With DFT (r2SCAN), we obtain for Ti3Se4 [C2/m] a unit cell volume of 282.2 Å³, a number of formula units Z of 2 and a volume per atom of 20.16 Å³.

Calculations on Pb2Pd [I4/mcm] with DFT (PBEsol) yield a unit cell volume of 274.4 Å³ and a number of formula units Z of 4.

With r2SCAN+SOC, we obtain for CdAuRhY [Pmmm] a unit cell volume (Z = 1) of 76.96 Å³.

With DFT (r2SCAN), we obtain for Cu3KS2 [R-3m] a unit cell volume (hexagonal axes, 18 atoms) of 325.5 Å³.

Calculations on Cr2WMoSi8 [P-1] with r2SCAN+rVV10 yield a unit cell volume (12 atoms) of 150.0 Å³ and a volume per atom of 12.50 Å³.

With PET-OMat-S (machine-learned potential), we obtain for EuC2 [I4/mmm] a unit cell volume of 99.70 Å³, a number of atoms in the cell of 6 and a volume per atom of 16.62 Å³.

Calculations on ZnBeGe2N4 [I-4] with hybrid DFT (HSE06) yield a unit cell volume (16 atoms) of 163.4 Å³.

With r2SCAN+rVV10, we obtain for Ba2PtH [P3m1] a unit cell volume of 127.2 Å³ and a number of formula units Z of 1.

Calculations on B2 IrHf with LAK yield a unit cell volume (Z = 1) of 35.72 Å³.

With DFT (r2SCAN), we obtain for RhCuAl4 [P4/mmm] a unit cell volume of 98.57 Å³ and a number of atoms in the cell of 6.

Calculations on β′-ZnAg with CHGNet 0.3.0 (machine-learned potential) yield a unit cell volume (Z = 1) of 32.29 Å³.

With r2SCAN+rVV10, we obtain for 1T-HfS2 [P-3m1] a unit cell volume of 66.77 Å³ and a number of atoms in the cell of 3.

Calculations on AuScSi [F-43m] with DFT (r2SCAN) yield a unit cell volume (Z = 4) of 233.4 Å³.

Calculations on AlWNbTi [F-43m] with PET-OMat-S (machine-learned potential) yield a unit cell volume of 266.1 Å³ and a number of atoms in the cell of 16.

Calculations on hexagonal LaBr3 [P6_3/m] with PET-MAD (a learned potential that was trained on r2SCAN), at its own relaxed structure and not DFT's yield a unit cell volume (Z = 2) of 252.3 Å³.

With DFT (r2SCAN), we obtain for NiNb4P [P4/mcc] a unit cell volume of 187.2 Å³ and a number of atoms in the cell of 12.